Computed values

monoclinic Nb4Te17I4 in C2/c; r2SCAN+rVV10; net magnetic moment per formula unit: 0.00 μB
triclinic W14Os3Ir15 in P1; r²SCAN; net magnetic moment per formula unit: 0.00 μB
Cu3TaNbO8 in P1; PBEsol (remark: not the ground state); net magnetic moment per formula unit: 2.74 μB
tetragonal NdVAsO in P4/nmm; r²SCAN (remark: 4f moments left out); net magnetic moment per formula unit: 0.00 μB
hexagonal RbAuPo in P63/mmc; r2SCAN+rVV10; net magnetic moment per formula unit: 0.00 μB
Ruddlesden-Popper Na2LaTa2O7; r²SCAN; net magnetic moment per formula unit: 0.00 μB
monoclinic Ba2CoAlF9 in P21; r²SCAN (remark: another spin order may be lower); net magnetic moment per formula unit: 3.00 μB
monoclinic HgPt4S5 in P2/c; r2SCAN+rVV10; net magnetic moment per formula unit: 0.00 μB
TiTa2N in P4/nmm; r²SCAN; net magnetic moment per formula unit: 0.00 μB
ilmenite NiTiO3 in R-3; rSCAN (remark: other calculations of this phase find no net moment); net magnetic moment per formula unit: 2.0 μB
monoclinic RbPb2CeCl8 in P2/m; r2SCAN+U; net magnetic moment per formula unit: 1.00 μB
Cs2LiCoO4 in Fddd; r2SCAN+U; net magnetic moment per formula unit: 0.00 μB
beta-NaFeO2-type magnesium tin nitride; r²SCAN; net magnetic moment per formula unit: 0.00 μB
FeRhPd in P4/nmm; HSE12 (remark: another spin order may be lower); net magnetic moment per formula unit: 4.71 μB
orthorhombic AgGaNb2S5 in Pca21; r2SCAN+rVV10; net magnetic moment per formula unit: 0.00 μB
rhombohedral In2Ge3Sb2 in R-3m; r2SCAN+rVV10; net magnetic moment per formula unit: 0.00 μB